First-principles data

According to r2SCAN, V2W3Cr2 in R-3m, #166 (remark: metallic, and in good metals electrons carry most of the heat) has a bulk-to-shear modulus ratio of 1.88, a P-wave velocity VP of 5.24 km s⁻¹, a transverse elastic wave velocity vt of 2.93 km s⁻¹, an average sound velocity of 3.26 km s⁻¹, a Debye temperature θD of 403 K and a minimum lattice thermal conductivity of 1.1 W/(m K).